First-principles data

α-FeSO4 (112) (Cmcm), O termination above O
functional: r2SCAN+U
change in distance of the outermost O atoms from the slab midplane on relaxation: 0.17 angstrom

GdAl2Si2 (P-3m1), (10-11) surface, ending in Al over Si
functional: DFT (r2SCAN)
change in distance of the outermost Al atoms from the slab midplane on relaxation: -0.44 angstrom

Nd-Au-Sn compound NdAuSn (P6_3/mmc), (21-30) facet, Au (out of AuSn) termination above Sn (out of AuSn) and 2 Nd
functional: DFT (r2SCAN)
change in distance of the outermost Au atoms from the slab midplane on relaxation: -0.46 angstrom

vanadium silicide V6Si5 (Ibam), (110) facet, Si termination above Si and Si
functional: DFT (r2SCAN)
change in distance of the outermost Si atoms from the slab midplane on relaxation: -0.02 angstrom